Simulation summary

crystal	symmetry	theory	result
ordered Hf0.25Ti0.75O2	P-42m	PBEsol	volume of the unit cell 119.5 Å³; number of atoms in the cell 12
Hf3ZrNi4Ga2Sb2	C2	SG4	volume of the unit cell 418.0 Å³; number of formula units Z 2